- Eu2NaTe3 in C2/c, monoclinic: r2SCAN+rVV10 nearest-neighbour Eu–Te distance 3.17 angstrom, nearest-neighbour Na–Te distance 3.22 angstrom
- Rh2CeSi in Cmcm, orthorhombic: r2SCAN C11 190 GPa, C12 102 GPa, C13 95.8 GPa, C22 198 GPa, C23 116 GPa, C33 206 GPa
- VBF5 in C2/c, monoclinic: HSE06 calculated minimum vertical gap between the valence and conduction bands 4.44 eV
- AuAgY2O4 in P-6m2, hexagonal: r2SCAN (remark: without LO-TO splitting) ω_max(Γ) 668 cm-1
- Pd9ZrTe2 in P4/mmm, tetragonal: r2SCAN Zr 4d orbital occupancy per atom 2.7, occupied Zr 4d band center relative to the Fermi level -3.19 eV, Pd 4d orbital occupancy per atom 9.3, occupied Pd 4d band center relative to the Fermi level -2.76 eV, Te 5s orbital occupancy per atom 1.8, occupied Te 5s band center relative to the Fermi level -12.32 eV
- Sc2ZrCo4Ge4 in Immm: r2SCAN average QTAIM atomic volume of Sc 10.6 Å³, average QTAIM atomic volume of Zr 14.8 Å³, average QTAIM atomic volume of Co 13.6 Å³, average QTAIM atomic volume of Ge 18.9 Å³
- Ga7AgLa2 in P4mm, tetragonal: r2SCAN smallest gallium–gallium separation d_min 2.47 angstrom, nearest-neighbour Ag–Ga distance 2.52 angstrom, nearest-neighbour La–Ga distance 3.34 angstrom
- ScFePt2 in P4/mmm: r2SCAN with spin–orbit coupling MAE/V 7.77 MJ/m³, E_MCA 3.0 meV per magnetic atom
- CrCsO3F in Cc, monoclinic: r2SCAN with spin–orbit coupling VB spin splitting 0.00 meV, spin-orbit-induced spin splitting in the conduction band 0.00 meV
- InAu2La2 in P4/mbm, tetragonal: r2SCAN+rVV10 ΔE_f -0.88 eV atom⁻¹
- CuKRbF6 in P312, trigonal: r2SCAN shifted to the HSE06 gap static refractive index n(0) 1.57, optical permittivity ε_opt 2.47, refractive index n (λ = 589 nm) 1.82, long-wavelength birefringence 0.017, optical birefringence at 589 nm 0.215, photon energy hν at the 1 per micron onset of direct absorption 2.07 eV
- CsZnRhF6 in Imma: HSE06 calculated band gap 3.57 eV
- Tc2CoO8 in P-3m1, trigonal: r2SCAN+U+rVV10 shifted to the HSE06 gap real part of the refractive index at 589 nm with the electric field perpendicular to c 2.31, refractive index along the c axis at 589 nm 2.25
- Cs2WBr4F2 in C2/m: r2SCAN+U+rVV10 CBM effective mass 25.00 m_0
- CoNi2Sb in P4/mmm, tetragonal: r2SCAN with spin–orbit coupling Ni orbital moment for magnetization along the c axis 0.029 Bohr magnetons, Co orbital moment for magnetization along the c axis 0.043 Bohr magnetons, orbital moment μ_L of Ni for spins parallel to the a axis 0.015 Bohr magnetons, orbital moment μ_L of Co for spins parallel to the a axis 0.060 Bohr magnetons
- AlGa6Mg in P4/mmm, tetragonal, at 7.5 GPa: AM05 mean density of states in a window of roughly ±0.2 eV centred on E_F 0.349 states/eV per atom
- MoSTe/MoS2 van der Waals heterostructure: r2SCAN+rVV10 interface binding energy 18.25 meV/Å², vdW gap width 3.664 angstrom, interlayer dipole step -0.158 eV
- Ni12VSi3 in P4/mmm, tetragonal: r2SCAN mean Bader charge on vanadium atoms 1.17 e, mean Bader charge on nickel atoms -0.20 e, mean Bader charge on silicon atoms 0.42 e
- SnCs2Cl4IBr in I4mm, tetragonal: PBEsol+D3(BJ)-ATM V/N 31.4 Å³/atom
- Be2ScC2 in P-3m1, trigonal: r2SCAN r2SCAN electron-phonon resistivity at room temperature in the lowest-resistivity direction 10.73 micro-ohm cm, resistivity anisotropy ρ_max/ρ_min (r2SCAN) 1.18, electrical resistivity due to phonon scattering at 77 K, calculated with Ziman's formula and the r2SCAN functional 0.25 micro-ohm cm, temperature coefficient of the phonon-limited resistivity at room temperature 0.586 % per K, Drude relaxation time at room temperature (r2SCAN) 13.6 fs, unscreened plasma frequency ω_p from the r²SCAN functional 5.64 eV
- AuBr in P4/nmm: r2SCAN calculated minimum vertical gap between the valence and conduction bands 0.32 eV
- BiTi in P4/nmm, tetragonal: r2SCAN+D4 shear modulus μ 9 GPa, E-modulus 26 GPa
- Fe4MgP12O36 in P1, triclinic: r2SCAN+U ΔE_f -2.34 eV atom⁻¹
- PtMgCuO4 in Imma, orthorhombic: r2SCAN+U Cu 3d orbital occupancy per atom 9.2, mean energy of the filled copper 3d states measured from the valence band edge -3.53 eV, Pt 5d orbital occupancy per atom 7.6, mean energy of the filled platinum 5d states measured from the valence band edge -3.83 eV, O 2p orbital occupancy per atom 5.1, mean energy of the filled oxygen 2p states measured from the valence band edge -3.82 eV